{"formula": "orthorhombic MgGe2O5", "sg": "Cmcm, #63", "xc": "DFT-PBEsol", "conventional cell volume [Å³]": 342.6, "number of atoms in the cell": 32, "volume per atom [Å³]": 10.71}
{"formula": "AuSbI3Br", "sg": "P21", "xc": "DFT-r2SCAN", "unit-cell volume [Å³]": 490.2, "number of atoms in the cell": 12}
{"formula": "orthorhombic ScC3N5", "sg": "Imm2, #44", "xc": "r2SCAN+rVV10", "cell volume V [Å³]": 215.8, "number of atoms in the cell": 18}
{"formula": "monoclinic MnVCl4I2", "sg": "C2/m, #12", "xc": "rVV10", "cell volume (Z = 2) [Å³]": 439.3, "volume per atom [Å³]": 27.46}
{"formula": "MgPtIn", "sg": "I4mm", "xc": "MACE-MPA-0 (machine-learned potential)", "cell volume [Å³]": 111.1, "number of formula units Z": 2, "volume per atom [Å³]": 18.51}
{"formula": "cubic La4Ir3", "sg": "I-43d, #220", "xc": "DFT-PBE", "cell volume [Å³]": 731.9, "number of atoms in the cell": 28}
{"formula": "orthorhombic LiBF4 (lithium tetrafluoroborate)", "sg": "Cmcm, #63", "xc": "DFT-PBE", "unit cell volume (Z = 4) [Å³]": 267.1}
{"formula": "LaTaO4", "sg": "I-4m2", "xc": "DFT-PBEsol", "cell volume [Å³]": 192.2, "number of atoms in the cell": 12, "volume per atom [Å³]": 16.02}
{"formula": "tetragonal BaAgZnAs2", "sg": "I-4m2, #119", "xc": "rSCAN", "unit-cell volume [Å³]": 233.5, "number of atoms in the cell": 10}
{"formula": "rhombohedral NaCd2InBr6", "sg": "R3, #146", "xc": "r2SCANh", "volume of the unit cell (hexagonal axes) [Å³]": 921.4, "number of formula units Z": 3}
{"formula": "trigonal TiO2 (titanium dioxide)", "sg": "P3221, #154", "xc": "Buckingham (force field)", "unit cell volume (9 atoms) [Å³]": 192.7}
{"formula": "monoclinic ZnIn2Te2Se2", "sg": "C2, #5", "xc": "SevenNet-0 (machine-learned potential)", "conventional cell volume (14 atoms) [Å³]": 446.3}